Computed values

I2 La1 N2 Ta1 in No. 10 | r2SCAN+rVV10 | ΔHf: -1.36 eV/atom
Al1 Ce3 Ga1 Si4 in No. 38 | DFT (r2SCAN) | ΔHf: -0.70 eV/atom